Formula	Space group	Functional	Cell volume (Z = 2) [Å³]
Hf3Ir2PdGaAl2	Amm2	DFT-r2SCAN	304.4